First-principles data

Q: What does Boltzmann equation in r²SCAN give for trigonal Ga5La3SiO14 [#143]?
A: The average relative linewidth ⟨Γ/ω⟩ at room temperature from the r2SCAN phonon Boltzmann equation is 8.18 %.

Q: What does Boltzmann equation in r²SCAN give for pyrophanite (TiMnO3) (temperature: 300)?
A: The average relative linewidth ⟨Γ/ω⟩ at room temperature from the r2SCAN phonon Boltzmann equation is 2.55 % and the ratio of coherence conductivity κc to total lattice thermal conductivity κL at room temperature (BTE with the r2SCAN functional) is 6.26 %.

Task: estimate the Boltzmann equation in r²SCAN+rVV10 result for Cs2HgGeTe4 [Fddd] (temperature: 300).
Answer: average relative linewidth ⟨Γ/ω⟩ at room temperature from the r2SCAN phonon Boltzmann equation 8.20 %

Q: What does Boltzmann equation in r²SCAN give for monoclinic HfBaSe3 [#14] (temperature: 300)?
A: The average relative linewidth ⟨Γ/ω⟩ at room temperature from the r2SCAN phonon Boltzmann equation is 11.96 %.